HSE predicts that CaRh2Ge2 in P4/nmm has a theoretical band gap Eg of 0.00 eV.